First-principles data

Crystal	Symmetry	Theory	Result
MgO$_2$Zn	Fd-3m	r2SCAN meta-GGA	cell volume V 608.5 Å³; number of formula units Z 16
alpha-O$_6$P$_2$Zn	-	r2SCAN meta-GGA	cell volume V 409.0 Å³; number of formula units Z 4; volume per atom 11.36 Å³
AsCaP$_3$Pd$_2$	Imm2	PET-OMat-S (machine-learned potential)	cell volume V 283.7 Å³; number of formula units Z 2; volume per atom 20.27 Å³
CGe$_7$	P3m1	GGA-PBEsol	cell volume V 322.4 Å³; number of atoms in the cell 16
As$_3$Zr$_4$	I-43d	r2SCAN meta-GGA	cell volume V 543.8 Å³; number of formula units Z 4
Ca$_2$O$_6$ScTa	Fm-3m	SevenNet-0 (machine-learned potential)	cell volume V 525.7 Å³; number of atoms in the cell 40
Rb2HCl	P4/mbm	PET-OMAD-S (machine-learned potential)	cell volume V 217.3 Å³; number of atoms in the cell 8
Cd$_3$Se$_4$Zn	Amm2	PET-OMat-S (machine-learned potential)	cell volume V 452.2 Å³; number of formula units Z 2
CaLaO$_4$Sc	I4mm	MACE-MPA-0 (machine-learned potential)	cell volume V 200.8 Å³; number of atoms in the cell 14
LiCuF2	P63/mmc	PET-MAD-S 1.6 (machine-learned potential)	cell volume V 75.45 Å³; number of formula units Z 2; volume per atom 9.431 Å³
Ca$_2$GeS$_4$	Fddd	GGA-PBEsol	cell volume V (56 atoms) 1367 Å³
body-centered cubic Na	-	GGA-PBE	cell volume V 72.91 Å³; number of atoms in the cell 2
PRb$_3$Se$_4$	I-43m	PET-OMAD-S (machine-learned potential)	cell volume V 539.0 Å³; number of atoms in the cell 16
BaSrCuO3	Imm2	SevenNet-l3i5 (machine-learned potential)	cell volume V (Z = 2) 195.9 Å³
CuZnO2	P3m1	GGA-PBEsol	cell volume V 46.11 Å³; number of atoms in the cell 4
CaPbS$_2$	R-3m	GGA-PBEsol	cell volume V (hexagonal axes, Z = 3) 290.5 Å³